According to r²SCAN+SOC, the HfMoSi (10-10) surface (space group P-62m, #189) (18.2 Å thick film) has a work function of 4.10 eV. At the r²SCAN+rVV10 level, Ru(0001)/La2Pd2O5(110) (remark: this method failed a lab check: work of separation) shows a W_sep of 1.89 J m⁻². At the r2SCAN meta-GGA level, Y3Pt4Zn2 (space group C2/m, #12) shows an imaginary part of the interband dielectric function at 0.5 eV of 66, an imaginary part of the interband dielectric function at 0.75 eV of 41, an imaginary part of the interband dielectric function at 1 eV of 31, an imaginary part of the interband dielectric function at 1.25 eV of 26, an imaginary part of the interband dielectric function at 1.5 eV of 23 and an imaginary part of the interband dielectric function at 2 eV of 15. At the EAM (force field) level, Fe2Co3Ni2 (space group R3m, #160) shows a lowest Γ-point phonon frequency excluding acoustic modes (imaginary reported as negative) of 50.54 cm^-1. According to r2SCAN meta-GGA, Sc2RhSn (space group P4/mmm, #123) has a R(450 nm) of 50 %, a R(550 nm) of 51 %, a R(633 nm) of 55 % and a R(650 nm) of 57 %. According to r2SCAN meta-GGA, MnCo2Ga4 (space group R-3m, #166) has a modulus of rigidity (G) of 69 GPa and an elastic modulus of 179 GPa. According to r²SCAN+rVV10, Rb2PuI6 (space group P-1, #2) has a magnetic moment per atom of 0.00 Bohr magnetons per atom. According to r2SCAN meta-GGA, RbN3 (space group P4/mmm, #123) has a mean atomic volume of 19.5 Å³/atom. At the r²SCAN with HSE06 band edges level, Vac_O in GaVO4 (space group C2/m, #12) (4i site, fractional coordinates 0.14, 0, 1.0, growth regime where this defect forms most readily) shows an E_form (E_F at midgap) of 0.21 eV. According to r2SCAN meta-GGA, CaAuSi (space group Imm2, #44) has a 400–700 nm absorption cross section per volume of a sphere in water in the small-particle limit of 12 μm²/μm³ and a 700–1350 nm absorption cross section per volume of a sphere in water in the small-particle limit of 7.3 μm²/μm³. At the r²SCAN50 level, LiAlS2 (space group R3m, #160) shows a strong-absorption onset (α = 10 μm⁻¹) of 7.805 eV, a reflectance (589 nm) of 11.69 %, an index of refraction at 589 nm of 2.039, an extinction coefficient k at 589 nm of 0.000, an index of refraction at 193 nm of 2.464 and an extinction coefficient k at 193 nm of 0.002. At the r2SCAN meta-GGA level, SmCu4Ag (space group F-43m) shows a shortest Cu–Cu distance of 2.49 Å, a distance between the nearest copper and silver atoms of 2.96 Å and a distance between the nearest samarium and copper atoms of 2.96 Å. According to r2SCAN meta-GGA, Na4Y2ScInSe8 (space group C2/m, #12) has an electron band mass of 0.23 mₑ. At the HSE06 hybrid DFT level, Cs2SiS3 (space group C2/m, #12) shows a calculated VBM–CBM gap of 4.07 eV. At the r²SCAN+rVV10 level, CsRb2InI4 (space group P2/m, #10) shows an electron band mass of 0.64 mₑ. At the GGA-PBEsol level, CsPbInCl6 (space group P312, #149) (-0.8% strain applied along the [11-20] axis) (remark: without LO-TO splitting) shows a highest phonon wavenumber at q = 0 (without LO–TO splitting) of 256 cm^-1. At the r2SCAN meta-GGA level, BaCaTe2 (space group P4/mmm, #123) shows a crystal density of 4.618 g cm⁻³, a nearest-neighbor distance averaged over all atoms of 3.386 Å, a lattice constant a of 4.793 Å, a length of lattice vector c of 6.772 Å and a mean distance between the barium site and the 6 closest atoms of 3.388 Å. At the HSE06 hybrid DFT level, KUSe4 (space group C2/m, #12) shows a calculated VBM–CBM gap of 1.41 eV. At the DFT-LDA level, NaAlHfPbO6 (space group R3) shows a formation enthalpy of -2.64 eV atom⁻¹. At the HSE06 hybrid DFT level, ZnAlBiTe (space group R3m, #160) shows a calculated VBM–CBM gap of 1.03 eV. At the r2SCAN meta-GGA level, Ni2PtSi2 (space group P4/mbm) shows a plasma frequency of 2.75 eV, a v_F,rms of 5.17 ×10⁵ m/s, a resistivity–mean free path product (ρλ) of 35.6 ×10⁻¹⁶ Ω m², a plasma frequency along the direction where it is lowest of 2.62 eV, a maximum Drude plasma frequency of 2.81 eV and a ρλ product along the best axis of 34.4 ×10⁻¹⁶ Ω m². According to r²SCAN with HSE06 band edges, interstitial Ge in CdGeN2 (space group Pna21) (in equilibrium with the phases into which the crystal would decompose) (remark: further charges may be stable) has an energy of formation for net charge +1 with the electron chemical potential at the VBM of 3.92 eV. According to HSE06 hybrid DFT, CrAmOS2 (space group C2/m, #12) has a calculated lowest direct bandgap of 1.56 eV. At the r²SCAN+rVV10 shifted to the HSE06 gap level, beta-GeS2 (space group P2_1/c, #14) shows a refractive index at 589 nm for light polarized nearly perpendicular to the ab plane of 2.26, a n(589 nm) at 9° from the a axis of 2.32 and a RI at 589 nm (along b) of 2.39. When GeS2 (amorphous) is measured, the refractive index is 2.1635 (at 532 nm).